{"formula": "barium aluminum bismuth oxide (Ba₂AlBiO₆)", "sg": "Fm3̄m", "xc": "DFT (PBEsol)", "remark": "doubtful: two programs disagree under PBEsol", "frequency of the lowest Γ-point optical mode (negative values denote imaginary frequencies) [cm-1]": 84.14}
{"formula": "mercury scandium gold silicide (HgScAu₂Si₂)", "sg": "P6̄m2", "case": "+4.5% (0001) biaxial strain", "xc": "DFT (r2SCAN)", "frequency of the lowest Γ-point optical mode (negative values denote imaginary frequencies) [cm-1]": 40.32}
{"formula": "zinc manganese tin oxide (ZnMn₂SnO₆)", "sg": "R3", "xc": "DFT (PBEsol)", "frequency of the lowest Γ-point optical mode (negative values denote imaginary frequencies) [cm-1]": 114.8}
{"formula": "NaAg4Br5", "sg": "I4/mmm", "case": "+1.6% biaxial strain in the (001) plane", "xc": "DFT (PBEsol)", "frequency of the lowest Γ-point optical mode (negative values denote imaginary frequencies) [cm-1]": 18.49}
{"formula": "magnesium zinc indium oxide (MgZn₂In₂O₆)", "sg": "R3m", "case": "-1% (112̄0) biaxial strain", "xc": "DFT (r2SCAN)", "frequency of the lowest Γ-point optical mode (negative values denote imaginary frequencies) [cm-1]": 56.05, "direction-averaged optical dielectric constant": 4.067, "orientationally averaged refractive index in the long-wavelength limit": 2.017}
{"formula": "intermetallic V₂Ir₃", "sg": "I4/mmm", "xc": "HISS", "frequency of the lowest Γ-point optical mode (negative values denote imaginary frequencies) [cm-1]": 75.14}
{"formula": "ordered Ge₀.₂₅Sn₀.₆₂₅Si₀.₁₂₅", "sg": "Cmm2", "case": "+3% (001) biaxial strain", "xc": "GFN1-xTB (tight binding)", "remark": "doubtful: it relaxed to a cell whose proportions differ from the given one's by over 8%", "frequency of the lowest Γ-point optical mode (negative values denote imaginary frequencies) [cm-1]": 22.31}
{"formula": "manganese iron silicide (MnFe₂Si)", "sg": "Fm3̄m", "case": "+1.6% equibiaxial strain in (110), other strain components zero", "xc": "DFT (r2SCAN)", "remark": "doubtful", "frequency of the lowest Γ-point optical mode (negative values denote imaginary frequencies) [cm-1]": 211.8}
{"formula": "ordered Ga₀.₅Al₀.₅As₀.₇₅Sb₀.₂₅", "sg": "Cmm2", "case": "[010] axis strained uniaxially by +3%", "xc": "DFT (PBEsol)", "frequency of the lowest Γ-point optical mode (negative values denote imaginary frequencies) [cm-1]": 65.47}
{"formula": "calcium zinc oxysulfide", "sg": "P6₃mc", "case": "[112̄0] axis strained uniaxially by +0.75%", "xc": "DFT (r2SCAN)", "frequency of the lowest Γ-point optical mode (negative values denote imaginary frequencies) [cm-1]": 69.37, "direction-averaged optical dielectric constant": 4.440, "orientationally averaged refractive index in the long-wavelength limit": 2.107}
{"formula": "niobium ruthenium silicide (NbRuSi)", "sg": "P6̄m2", "xc": "rev-vdW-DF2", "frequency of the lowest Γ-point optical mode (negative values denote imaginary frequencies) [cm-1]": 127.7}
{"formula": "intermetallic Fe₇Al₂", "sg": "P3̄m1", "xc": "PET-OMat-S (machine-learned potential)", "frequency of the lowest Γ-point optical mode (negative values denote imaginary frequencies) [cm-1]": 132.4}
{"formula": "ordered In₂S₀.₅Se₀.₅", "sg": "C2/m", "xc": "DFT (r2SCAN)", "frequency of the lowest Γ-point optical mode (negative values denote imaginary frequencies) [cm-1]": 38.40}
{"formula": "scandium molybdenum silicide (Sc₂MoSi₅)", "sg": "I4mm", "xc": "DFT (PBEsol)", "frequency of the lowest Γ-point optical mode (negative values denote imaginary frequencies) [cm-1]": -85.23}
{"formula": "aluminum monotelluride", "sg": "P3̄m1", "xc": "PET-MAD-S 1.6+D3(BJ) (machine-learned potential)", "frequency of the lowest Γ-point optical mode (negative values denote imaginary frequencies) [cm-1]": 55.96}
{"formula": "intermetallic Ru₃Pt₅", "sg": "Cmmm", "xc": "PET-OMat-S (machine-learned potential)", "frequency of the lowest Γ-point optical mode (negative values denote imaginary frequencies) [cm-1]": 90.73}
{"formula": "SrPdP", "sg": "I41md", "case": "-1.5% uniaxial strain along [100], other dimensions held", "xc": "hybrid DFT (HSE06)", "frequency of the lowest Γ-point optical mode (negative values denote imaginary frequencies) [cm-1]": 96.86}
{"formula": "Sc₆TeSe₁₂", "sg": "R3̄", "xc": "DFT (PBEsol)", "frequency of the lowest Γ-point optical mode (negative values denote imaginary frequencies) [cm-1]": 53.76}
{"formula": "nickel tin oxide (NiSnO₂)", "sg": "P6₃/mmc", "xc": "HISS", "remark": "not the ground state", "frequency of the lowest Γ-point optical mode (negative values denote imaginary frequencies) [cm-1]": 28.49}
{"formula": "zirconium niobium telluride (Zr₂NbTe₂)", "sg": "I4/mmm", "xc": "HSE06+D3(BJ)", "frequency of the lowest Γ-point optical mode (negative values denote imaginary frequencies) [cm-1]": 71.71}
{"formula": "lead cadmium telluride (PbCd₂Te₃)", "sg": "Cc", "xc": "DFT (PBEsol)", "frequency of the lowest Γ-point optical mode (negative values denote imaginary frequencies) [cm-1]": 16.77, "direction-averaged optical dielectric constant": 9.540, "orientationally averaged refractive index in the long-wavelength limit": 3.089}
{"formula": "In₄B₂P₃As₃", "sg": "P3m1", "case": "pressurized to 4 GPa", "xc": "DFT (r2SCAN)", "frequency of the lowest Γ-point optical mode (negative values denote imaginary frequencies) [cm-1]": 25.05}
{"formula": "Ga₃PAs₂", "sg": "I4̄m2", "xc": "GFN1-xTB (tight binding)", "frequency of the lowest Γ-point optical mode (negative values denote imaginary frequencies) [cm-1]": 61.85}
{"formula": "cubic Pt₃Al", "case": "-3.6% (001) biaxial strain", "xc": "DFT (r2SCAN)", "frequency of the lowest Γ-point optical mode (negative values denote imaginary frequencies) [cm-1]": 97.79}